DFT results

crystal; space group; method; result
rubidium lithium chromium iodide (Rb₂LiCrI₆); P3̄m1; DFT (r2SCAN); net magnetization 0.00 μB per atom
lead aluminum sulfide (PbAl₂S₄); Cccm; r2SCAN+rVV10; bulk modulus 46 GPa